{"formula": "HgZn2S3", "sg": "C2", "xc": "DFT-PBEsol", "transverse elastic wave velocity in the polycrystal [km s⁻¹]": 2.192, "Debye temperature from elastic constants [K]": 272.3}
{"formula": "OsSe2Cl12", "sg": "Fdd2", "xc": "r²SCAN+rVV10", "magnitude of the Os spin magnetic moment with spin-orbit coupling [Bohr magnetons]": 1.05}
{"formula": "Zn2SiO4", "sg": "I-42d", "xc": "DFT-r2SCAN", "stabilisation energy of the self-trapped hole relative to the delocalised hole [eV]": 0.47, "depth of the in-gap state of the self-trapped hole [eV]": 1.39}
{"formula": "Ta3Mn2Ru", "sg": "P4/mmm", "xc": "DFT-r2SCAN", "minimum tantalum–manganese bond distance d_min [angstrom]": 2.62, "minimum tantalum–ruthenium bond distance d_min [angstrom]": 2.73}
{"formula": "PdGeS", "sg": "Pca21", "xc": "DFT-r2SCAN", "largest longitudinal piezoelectric stress constant [C/m²]": 0.40, "longitudinal d_max [pC/N]": 2.9, "maximum shear piezoelectric response d_shear [pC/N]": 5.2, "absolute value of the hydrostatic piezoelectric charge coefficient [pC/N]": 0.9, "maximum g33 over all directions [mV m/N]": 10.5, "square of the maximum thickness-mode electromechanical coupling factor [%]": 0.3}
{"formula": "La2IrS", "sg": "R-3m", "xc": "r²SCAN+rVV10", "DOS at EF with SOC [per eV per atom]": 0.61, "atomisation energy per atom including spin-orbit effects [eV atom⁻¹]": 6.07}
{"formula": "Cu2NiHfO6", "sg": "R3", "xc": "r²SCAN+U", "average volume per atom [Å³ per atom]": 10.3}
{"formula": "HfSiO4", "sg": "I41/amd", "case": "N–P defect pair (N_{O}–P_{Si})", "xc": "DFT-r2SCAN", "remark": "N_O–P_Si(+5) may not be converged", "metastable (5+/4+) CTL above the VBM [eV]": 0.66}
{"formula": "HfZrRuTe", "sg": "P4/nmm", "xc": "DFT-r2SCAN", "density ρ [g/cm3]": 10.35, "E_coh per atom [eV atom⁻¹]": 5.44, "DOS at the Fermi level [per eV per atom]": 0.68}
{"formula": "Sc5YO9", "sg": "P31m", "xc": "DFT-r2SCAN", "enthalpy of formation [eV atom⁻¹]": -3.75}
{"formula": "GaBi", "sg": "P4/nmm", "xc": "r²SCAN+rVV10", "imaginary part of the interband dielectric function at 0.5 eV": 19, "imaginary part of the interband dielectric function at 0.75 eV": 26, "imaginary part of the interband dielectric function at 1 eV": 33, "imaginary part of the interband dielectric function at 1.25 eV": 53, "imaginary part of the interband dielectric function at 1.5 eV": 30, "imaginary part of the interband dielectric function at 2 eV": 27}
{"formula": "BaCaAl4O8", "sg": "Imm2", "xc": "DFT-r2SCAN", "rms displacement of Al along the a axis at 298 K [angstrom]": 0.071, "rms displacement of Al along the b axis at 298 K [angstrom]": 0.066, "root-mean-square displacement of aluminum along the c axis at 298 K [angstrom]": 0.068, "rms displacement of O along the a axis at 298 K [angstrom]": 0.092, "rms displacement of O along the b axis at 298 K [angstrom]": 0.085, "root-mean-square displacement of oxygen along the c axis at 298 K [angstrom]": 0.087}
{"formula": "Cu2Ta2Se5", "sg": "P21/m", "xc": "r²SCAN+rVV10", "average volume per atom [Å³ per atom]": 20.2}
{"formula": "Y2H2BrCl3", "sg": "P3m1", "xc": "r²SCAN+rVV10", "density-of-states mass of conduction electrons [m₀]": 6.2, "conduction-band effective DOS at 300 K [cm⁻³]": 3.9e+20, "ΔE to next CB [eV]": 0.01, "effective mass of holes [m₀]": 2.5, "density of states effective mass of holes [m₀]": 3.9, "effective density of states in the valence band at 300 K [cm⁻³]": 1.9e+20}
{"formula": "MgAgScTe3", "sg": "Cm", "xc": "DFT-PBEsol", "remark": "without LO-TO splitting", "ω_max(Γ) [cm^-1]": 253}
{"formula": "film of bcc Na(110) on wurtzite-derived Zn2PN3(100)", "xc": "r²SCAN+rVV10", "remark": "this method failed a lab check: work of separation", "interfacial work of separation [J m-2]": 0.771}
{"formula": "Ir on α-Ga2O3(0001)", "xc": "r²SCAN with HSE06 band edges", "remark": "this method failed its lab check", "Schottky barrier to the conduction band [eV]": 1.04, "Schottky barrier to the valence band [eV]": 3.59, "experiment": "Ir on Ga2O3 (β): Schottky barrier for electrons = 1.29 eV (n-type, e-beam evaporated contact, ideality factor 1.45, I-V)"}
{"formula": "Ba3CoON2", "sg": "P4/mmm", "xc": "DFT-r2SCAN", "average volume per atom [Å³ per atom]": 21.8}
{"formula": "film of AlB2-type YSi2(10-11) on cubic Si(110)", "xc": "r²SCAN+rVV10", "shortest interatomic distance across the interface [angstrom]": 2.32, "interface dipole [eV]": -0.901}
{"formula": "Li3As", "sg": "P63/mmc", "xc": "r²SCAN+U+rVV10", "G-modulus [GPa]": 33, "Young's modulus [GPa]": 77}
{"formula": "Sr6MgCu2", "sg": "Immm", "xc": "DFT-r2SCAN", "average volume per atom [Å³ per atom]": 38.3}
{"formula": "fcc Ag", "xc": "r²SCAN, Reuss's bound at 300 K", "bulk modulus B [GPa]": 93, "experiment": "bulk modulus = 100.7 GPa (fcc)"}
{"formula": "Al3BC3", "sg": "P63/mmc", "xc": "DFT-r2SCAN", "bulk modulus divided by modulus of rigidity": 2.55, "longitudinal sound velocity vL [km s⁻¹]": 9.53, "transverse acoustic velocity [km s⁻¹]": 4.83, "average elastic wave velocity vm [km s⁻¹]": 5.42, "Debye temperature θD [K]": 718, "κph,min [W/(m K)]": 2.1}
{"formula": "AgCu2GaS4", "sg": "I-42m", "xc": "PET-OMat-S (machine-learned potential)", "bulk modulus B [GPa]": 72}
{"formula": "ZnZrIrNi", "sg": "F-43m", "case": "on the lattice of MgZrIrNi", "xc": "BLYP+SOC", "remark": "doubtful", "net magnetic moment μ [Bohr magnetons per atom]": 0.00}
{"formula": "BaSn0.5Ti0.5O3–Y0.5Bi0.5ScO3 heterointerface on a (001) Y0.5Bi0.5ScO3 substrate", "xc": "a dielectric-dependent hybrid + SOC", "valence band offset (first layer relative to the second layer) [eV]": -1.418, "calculated Eg(first layer) [eV]": 5.033, "calculated Eg(second layer) [eV]": 4.198}
{"formula": "Rb4AuHCl2", "sg": "P2/m", "xc": "DFT-HSE06", "calculated smallest direct gap [eV]": 3.51, "calculated band-gap energy (incl. SOC) [eV]": 3.41, "calculated direct gap Eg,dir with spin-orbit coupling included [eV]": 3.41}
{"formula": "SrNi6Si4", "sg": "P-6m2", "xc": "DFT-r2SCAN", "G-modulus [GPa]": 70.8, "Young's modulus [GPa]": 186, "Poisson's ratio σ": 0.31, "density ρ [g/cm3]": 6.46, "bulk modulus under hydrostatic loading [GPa]": 163, "universal anisotropy factor AU": 0.04}
{"formula": "(10-10) CoNi7 surface", "sg": "P-6m2", "case": "terminated by 2 Ni over 2 Ni and 2 Ni", "xc": "DFT-r2SCAN", "workfunction [eV]": 4.77}
{"formula": "BIBO (BiB3O6)", "xc": "HSE06 with spin-orbit coupling", "offset of the lowest direct bandgap above the fundamental bandgap (HSE06 hybrid functional with spin–orbit interaction) [eV]": 0.27, "SOC-induced band gap narrowing (HSE06) [eV]": 0.43}
{"formula": "rock-salt CaTe", "xc": "rev-vdW-DF2", "unit cell dimension a [angstrom]": 6.339, "experiment": "a = 6.356 Å (NaCl type, 298 K)"}
{"formula": "Ca5CuAu2", "sg": "Pbam", "xc": "DFT-r2SCAN", "volume-normalised absorption cross-section of a small spherical particle in water over 400–700 nm [μm²/μm³]": 57, "volume-normalised absorption cross-section of a small spherical particle in water over 700–1350 nm [μm²/μm³]": 5.1}